Simulation summary

[r2SCAN with HSE06 band edges] ZnCdSi₂P₄ [I4̄], substitutional arsenic impurity at the silicon site, site multiplicity 2, Wyckoff letter b, coordinates 0, 0, 0.5: PL band width W(300 K) for hole capture by the 0 state = 0.28 eV